r2SCAN run on Rh4ZnIn3 (P4/mmm) finished: mean net atomic charge of Rh from Bader analysis = -0.64 e, mean net atomic charge of Zn from Bader analysis = 0.45 e, mean net atomic charge of In from Bader analysis = 0.70 e
r2SCAN run on HfAl8 (I4/mmm) finished: mean net atomic charge of Hf from Bader analysis = 0.64 e, mean net atomic charge of Al from Bader analysis = -0.08 e
r²SCAN+rVV10 run on K2Mg2S3 (C2/c) finished: mean net atomic charge of K from Bader analysis = 0.80 e, mean net atomic charge of Mg from Bader analysis = 1.66 e, mean net atomic charge of S from Bader analysis = -1.65 e
r2SCAN run on Au4InSnBi2 (Imma) finished: mean net atomic charge of Au from Bader analysis = -0.69 e, mean net atomic charge of In from Bader analysis = 0.77 e, mean net atomic charge of Sn from Bader analysis = 0.78 e, mean net atomic charge of Bi from Bader analysis = 0.61 e
r2SCAN run on Pd7InSb2P2 (I4/mmm) finished: mean net atomic charge of Pd from Bader analysis = -0.25 e, mean net atomic charge of In from Bader analysis = 0.81 e, mean net atomic charge of Sb from Bader analysis = 0.41 e, mean net atomic charge of P from Bader analysis = 0.07 e
r²SCAN+rVV10 run on Hg3UF6 (P-31m) finished: mean net atomic charge of Hg from Bader analysis = 0.31 e, mean net atomic charge of U from Bader analysis = 3.12 e, mean net atomic charge of F from Bader analysis = -0.68 e
r2SCAN run on TbPt2Si2 (I4/mmm) finished: mean net atomic charge of Tb from Bader analysis = 1.70 e, mean net atomic charge of Pt from Bader analysis = -1.34 e, mean net atomic charge of Si from Bader analysis = 0.49 e
r2SCAN run on LaTi2Rh2 (I4/mmm) finished: mean net atomic charge of La from Bader analysis = 1.39 e, mean net atomic charge of Ti from Bader analysis = 1.23 e, mean net atomic charge of Rh from Bader analysis = -1.92 e
r²SCAN+U run on NiSb3(PO4)6 (R3) finished: mean net atomic charge of Ni from Bader analysis = 1.82 e, mean net atomic charge of Sb from Bader analysis = 3.30 e, mean net atomic charge of P from Bader analysis = 3.91 e, mean net atomic charge of O from Bader analysis = -1.47 e
r²SCAN+rVV10 run on C12H38CuN16O12 (P-1) finished: mean net atomic charge of Cu from Bader analysis = 1.09 e, mean net atomic charge of C from Bader analysis = 0.98 e, mean net atomic charge of O from Bader analysis = -0.93 e, mean net atomic charge of N from Bader analysis = -1.01 e, mean net atomic charge of H from Bader analysis = 0.38 e
r2SCAN run on Sc2Si (P4/nmm) finished: mean net atomic charge of Si from Bader analysis = -2.36 e
r²SCAN+rVV10 run on C15H13Cl3N3NdO (P-1) finished: mean net atomic charge of N from Bader analysis = -1.34 e, mean net atomic charge of H from Bader analysis = 0.18 e, mean net atomic charge of Nd from Bader analysis = 2.20 e, mean net atomic charge of C from Bader analysis = 0.20 e, mean net atomic charge of O from Bader analysis = -1.25 e, mean net atomic charge of Cl from Bader analysis = -0.76 e
r2SCAN run on Y2Cu5Ga3 (Ibam) finished: mean net atomic charge of Y from Bader analysis = 1.75 e, mean net atomic charge of Cu from Bader analysis = -0.53 e, mean net atomic charge of Ga from Bader analysis = -0.29 e
r2SCAN run on Pt2Cu5Ge (Pbam) finished: mean net atomic charge of Pt from Bader analysis = -0.75 e, mean net atomic charge of Cu from Bader analysis = 0.21 e, mean net atomic charge of Ge from Bader analysis = 0.45 e
r²SCAN+rVV10 run on BaAsN (C2/m) finished: mean net atomic charge of Ba from Bader analysis = 1.33 e, mean net atomic charge of As from Bader analysis = -0.90 e, mean net atomic charge of N from Bader analysis = -0.43 e
r2SCAN run on Ni3CoSe6 (R3) finished: mean net atomic charge of Ni from Bader analysis = 0.52 e, mean net atomic charge of Co from Bader analysis = 0.58 e, mean net atomic charge of Se from Bader analysis = -0.35 e